Task: estimate the SevenNet-0 (machine-learned potential) result for EuZnSbF (No. 129).
Answer: unit-cell volume 172.1 Å³ and number of atoms in the cell 8

Q: What does r²SCAN give for MgSnF6 (R-3)?
A: The unit-cell volume (hexagonal axes) is 272.5 Å³ and the number of formula units Z is 3.

Task: estimate the r²SCAN result for LuYO3 (No. 62).
Answer: unit-cell volume 269.4 Å³ and number of atoms in the cell 20

Task: estimate the LDA result for WPtSe4 (Pmn21).
Answer: unit-cell volume 243.2 Å³ and number of atoms in the cell 12

Task: estimate the r²SCAN result for BaSrMo2O6 (No. 225).
Answer: unit-cell volume 520.4 Å³ and number of formula units Z 4

Task: estimate the r²SCAN result for BaS8 (No. 13).
Answer: unit-cell volume 504.4 Å³ and number of formula units Z 2

Q: What does PBEsol give for MnNi2Mg3 (P4/mmm) (remark: not the ground state)?
A: The unit-cell volume (6 atoms) is 87.14 Å³ and the volume per atom is 14.52 Å³.

Q: What does PBEsol give for face-centered cubic rhodium?
A: The unit-cell volume (4 atoms) is 54.14 Å³.